Computed values

Li5I2Br3 (I4/mmm)
functional: DFT (r2SCAN)
formation enthalpy: -1.57 eV per atom